Computed values

- MgRh2P (magnesium rhodium phosphide) (#62): r2SCAN colour CIELAB (L*) 74, colour CIELAB (a*) 0.00, colour CIELAB (b*) 8, colour CIELAB (C*) 8
- hafnium pentatelluride (#63): r²SCAN+SOC (remark: The undoped crystal's own electrons and holes change the coefficient by 10 μV/K or more up to 10¹⁹ per cm³ at 300 K, up to 10²⁰ at 600 K and up to 10²⁰ at 900 K, and the second set's often at heavier doping and lower temperature too. Those values, of which some even have their sign reversed, hang on the gap, and on giving electrons and holes the same relaxation time. r2SCAN can close a real gap. HSE06 gives these bands a gap of 0.06 eV) undoped conductivity over relaxation time (300 K) 2.5 ×10¹⁸ per Ω m s, undoped conductivity over relaxation time (600 K) 9.7 ×10¹⁸ per Ω m s, undoped conductivity over relaxation time (900 K) 20 ×10¹⁸ per Ω m s
- Y3Tl intermetallic (#221), +1.5% biaxial strain in the (111) plane: r2SCAN (remark: without LO-TO splitting) highest zone-center phonon frequency 168 cm⁻¹
- Hf2VMo2 intermetallic (#166), +3.6% uniaxial strain along [11-20]: HSE06 lowest optical phonon at the zone centre (negative if imaginary) 114.7 cm⁻¹
- Hf2Zr3Se7Te3 (#8), isolated sheet, 1 layer: HSE06+D3(BJ) surface ionization energy 5.29 eV
- AuP (gold phosphide) (#74): r2SCAN rms displacement at 298 K (Au, a) 0.131 Å, rms displacement at 298 K (Au, b) 0.099 Å, rms displacement at 298 K (Au, c) 0.143 Å, rms displacement at 298 K (P, a) 0.094 Å, rms displacement at 298 K (P, b) 0.084 Å, rms displacement at 298 K (P, c) 0.121 Å
- Ba4ZrV3O12 (C2): r²SCAN+U mean electron effective mass 2.60 electron masses
- YSc3(BO3)4 (#155), (10-11) facet, top layer O, then O and B, from the bulk band edges: HSE06 surface electron affinity 1.66 eV
- CaBiCr2O8 (F222): r²SCAN+U magnetisation 0.070 T, spin polarisation at Fermi level 100 %
- ordered HgSe0.5S0.5 (#115): r2SCAN volume 27.9 Å³ per atom
- ordered PtGe0.25Si0.75 (#6): r2SCAN interband ε2 (0.5 eV) 40, interband ε2 (0.75 eV) 17, interband ε2 (1 eV) 15, interband ε2 (1.25 eV) 13, interband ε2 (1.5 eV) 11, interband ε2 (2 eV) 14
- TiMnPt14 intermetallic (#123): r2SCAN field gradient Vzz (Ti) -1.38 ×10²¹ V/m², field gradient's asymmetry (Ti) 0.00, quadrupole coupling size (Ti) 8.21 MHz, highest NQR line (Ti) 1.76 MHz, field gradient Vzz (Mn) -0.22 ×10²¹ V/m², field gradient's asymmetry (Mn) 0.00